Computed values

Formula & Symmetry & Theory & Magnetization M [μB/atom] \\
\hline
monoclinic Rb2FeI4 & P21, monoclinic & r2SCAN+rVV10 & 0.00 \\
tetragonal Na3Pb5 & I4122, tetragonal & r2SCAN & 0.00 \\
YAu4Si2 & Cmmm & r2SCAN & 0.00 \\
orthorhombic ZrSeCl2 & Pnma, orthorhombic & r2SCAN & 0.00 \\